Simulation summary

rock-salt ScBi [Fm-3m]; PBEsol+SOC; plasma frequency ωp 2.8 eV; RMS Fermi speed 0.59 ×10⁶ m/s; ħω_ln 14 meV; λ-weighted rms phonon frequency √⟨ω²⟩ 18 meV; λ⟨(ħω)²⟩ 47 meV²; phonon energy at which the cumulative electron-phonon coupling λ(ω) reaches half its total 22 meV
orthorhombic Ni13Zn3 [Amm2]; r2SCAN; mean Bader charge on nickel atoms -0.07 e; mean Bader charge on zinc atoms 0.28 e
HfCo6Ge6 [P6/mmm], +1.6% biaxial strain in the (10-10) plane; PBEsol; mean atomic volume 13.0 Å^3/atom
cubic Cs2I6Sn [Fm-3m], holes; r²SCAN+SOC (remark: The undoped crystal's own electrons and holes change the coefficient by 10 μV/K or more up to 10¹⁸ per cm³ at 300 K, up to 10¹⁹ at 600 K and up to 10²⁰ at 900 K, and the second set's often at heavier doping and lower temperature too. Those values, of which some even have their sign reversed, hang on the gap, and on giving electrons and holes the same relaxation time. r2SCAN usually makes a gap too narrow. HSE06 gives these bands a gap of 0.64 eV); maximum PF/τ at 300 K with a Seebeck coefficient of at least 100 μV/K in magnitude 7.6 ×10¹⁰ W/(m K² s)
tetragonal Cu2InPd [P4/mmm], neutral copper vacancy (V_Cu), 32-atom supercell, referenced to the pure elements; r2SCAN; E_f 0.41 eV
Sc2ZnIn2 [Amm2]; r2SCAN; plasma frequency ωp 4.09 eV; RMS Fermi velocity 5.08 ×10⁵ m/s; resistivity–mean free path product (ρλ) 16.1 ×10⁻¹⁶ Ω m²; smallest intraband plasma frequency 3.34 eV; maximum plasma frequency 5.19 eV; figure of merit ρλ along the optimal transport axis 11.7 ×10⁻¹⁶ Ω m²
tetragonal ordered Hg0.25Cd0.75Te [I-42m]; r²SCAN+rVV10; ρ_calc 6.28 g/cm3; decomposition energy (negative if stable) 3 meV per atom; cohesion energy 2.27 eV atom⁻¹
monoclinic CuO7P2Pb [P2_1/c]; r2SCAN; energy separation to the next valence band of the same spin 0.01 eV
rhombohedral Co2Fe5 [R-3m]; r2SCAN; orbital-resolved DOS at EF for Fe 3d (eV⁻¹ per Fe atom) 0.25; orbital-resolved DOS at EF for Co 3d (eV⁻¹ per Co atom) 0.11
tetragonal Ni2Si2Zr [I4/mmm]; r2SCAN; Zr-projected mean phonon frequency 150 cm-1; Ni-projected mean phonon frequency 206 cm-1; Si-projected mean phonon frequency 355 cm-1
monoclinic MoNbTe4 [C2/m]; r²SCAN+rVV10; shortest Mo–Te distance 2.76 Å; shortest Nb–Te distance 2.78 Å
orthorhombic AsTeY [Pnma], applied [001]–[100] shear of +1.5%; r2SCAN (remark: doubtful: the cells may differ in a second way, such as a distortion that only some of them made, so their differences needn't come from the stated change); average nearest-neighbor distance 2.896 Å; shortest Y–X distance (X in the first shell) 3.017 Å; longest center-to-vertex distance in the Y coordination polyhedron 3.372 Å